{"formula": "ML GaS/Td-MoTe2 interface", "xc": "r²SCAN+rVV10", "work of separation without relaxation [J/m2]": 0.256, "interlayer spacing at the contact [Å]": 3.268, "contact work function [eV]": 4.803, "vacuum level with the sheet relative to that without it [eV]": -0.047}